Calculated properties

NdPd₂Sn₂ (space group I4/mmm, No. 139) by GGA-PBEsol → calculated density 8.874 g/cm3, mean distance to the closest neighbouring atom 2.794 angstrom, a-axis lattice constant 4.539 angstrom, c-axis length 10.80 angstrom, avg. NN distance at the Sn site (5 neighbors) 2.652 angstrom
O₂Sr (space group Pnma, No. 62), (201) facet, outermost layer O, subsurface Sr, from the bulk band edges by r²SCAN → E_vac − E_CBM 1.1 eV
Ni₄Si (space group I4/m, No. 87) by r²SCAN → mean formation energy of a set of vacancies 1.16 eV
AcCd₂NaO₄ (space group I4/mmm, No. 139) by r²SCAN shifted to the HSE06 gap → RI at 589 nm (polarization ⊥ c) 2.26, refractive index nc at 589 nm 2.38
PbHfO3/Ba0.5Sr0.5ZrO3 on Ba0.5Sr0.5ZrO3(001) by a dielectric-dependent hybrid+SOC → valence band offset Ev(PbHfO₃) − Ev(Ba₀.₅Sr₀.₅ZrO₃) 1.117 eV, calculated band gap Eg of PbHfO₃ 3.086 eV, calculated band gap Eg of Ba₀.₅Sr₀.₅ZrO₃ 5.496 eV
F₇MnNa₃ (space group Cm, No. 8) by HSE → calculated Eg^dir 3.50 eV
CrFeO₃ (space group R-3, No. 148), temp. 300 K by r²SCAN+U → 50% quantile of the κL-weighted phonon frequency distribution for a 100 nm grain size 130 1/cm, 90% quantile of the κL-weighted phonon frequency distribution for a 100 nm grain size 273 1/cm
amorphous C₅₂Si₂₄N₁₄O₁₀ (ρ = 2.413 g/cm³) by r²SCAN+rVV10 (remark: a learned potential made the glass) → harmonic phonon specific heat at 100 K 0.187 J/g·K, harmonic phonon specific heat at 150 K 0.346 J/g·K, harmonic phonon specific heat at 200 K 0.499 J/g·K, harmonic phonon specific heat at 250 K 0.636 J/g·K, harmonic phonon specific heat at 300 K 0.756 J/g·K, harmonic phonon specific heat at 400 K 0.946 J/g·K
MgAl2GeO6 (space group C2/c), Ag substituting for Mg, 1 in 4 by GGA-PBEsol → total spin magnetic moment of the cell 1 μB, maximum local spin moment 0.398 μB
Bi₂MnPd₉ (space group P4/mmm, No. 123) by r²SCAN → d(log moment)/d(log volume) 0.12, bulk modulus (K) 148 GPa
As₂Cd (space group I4₁22, No. 98), molybdenum at the cadmium position, 1-in-16 replacement by r²SCAN → total spin magnetic moment of the cell 3.99 μB, maximum local spin moment 2.836 μB
FeGaTi (space group I4mm, No. 107), cell parameters taken from VFeGa by r²SCAN → DOS within ~0.2 eV of EF 0.858 states/eV per atom, mean Fermi speed 2.236 10⁵ m/s, isotropic shear modulus μ (Hill approximation) 83.59 GPa, Hill Young's modulus EH 224.4 GPa, C11 361.6 GPa, C12 158.3 GPa
CoSe₂Zn (space group P-4m2, No. 115) by LDA (remark: not the ground state) → DOS within ~0.2 eV of EF 0.972 states/eV per atom, mean Fermi speed 1.878 10⁵ m/s, near-EF spin polarization -42.64 %, maximum local spin moment 1.966 μB
AlTe (space group P-6m2, No. 187) by r²SCAN+rVV10 → mh (∥ ab) 1.4 m_e, hole effective mass along the c axis 0.17 m_e
Ag₂F₈NiSn (space group P2/m, No. 10) by r²SCAN+U → E(VB) − E(VB−1) in the spin channel of the valence-band maximum 0.00 eV
amorphous Mo₇₇Co₂₃ by r²SCAN (remark: a learned potential made the glass; some cells are partly ordered) → mass density (ρ) 9.83 g/cm3
Hf₃O₁₀Sr₄ (space group I4/mmm, No. 139) by GW (G0W0@r²SCAN) → calculated Eg^dir 6.29 eV, VBM quasiparticle weight Z 0.77, quasi-particle pole strength at the conduction band bottom 0.84, calculated band gap including spin-orbit coupling 5.96 eV, calculated direct band gap with SOC 6.21 eV
AgAl₂Ni (space group Imm2, No. 44) by PBEsol+DMFT → calculated band gap 0.0 eV
CaCrMg₂N₄ (space group Pmn2₁, No. 31) by r²SCAN → Cr 3d orbital occupancy per atom 4.2, chromium 3d band centre (filled states only, valence band top at zero) -3.35 eV, N 2p orbital occupancy per atom 4.5, nitrogen 2p band centre (filled states only, valence band top at zero) -2.08 eV
Rh₅ScZn₄ (space group P4/mmm, No. 123) by r²SCAN → incompressibility 183 GPa
rock-salt ScN (space group Fm-3m), Ge substituting for Sc, 1 in 27 by r²SCAN → calculated largest gap near EF 0.428 eV, calculated occupied-unoccupied gap 0.000 eV [measured: undoped ScN (Fm-3m): band gap 0.9 eV]
Ag₃Au₃Cu₂ (space group Immm, No. 71) by r²SCAN → Cu 3d orbital occupancy per atom 9.8, occupied Cu 3d band center relative to the Fermi level -2.50 eV, Ag 4d orbital occupancy per atom 9.9, occupied Ag 4d band center relative to the Fermi level -4.80 eV, Au 5d orbital occupancy per atom 9.8, occupied Au 5d band center relative to the Fermi level -4.52 eV
CeNbO4I (space group C2/m) by r²SCAN → average atomic basin volume of cerium from Bader analysis 17.1 Å3, average atomic basin volume of niobium from Bader analysis 10.8 Å3, average atomic basin volume of oxygen from Bader analysis 16.2 Å3, average atomic basin volume of iodine from Bader analysis 43.6 Å3
Ba2YGaO5 (space group P21/c) by r²SCAN → formation enthalpy -3.0 eV atom⁻¹